orthorhombic Ni2PdSb (space group Pmmn, no. 59) / DFT-r2SCAN / resistivity–mean free path product along the worst axis 9.46 ×10⁻¹⁶ Ω m²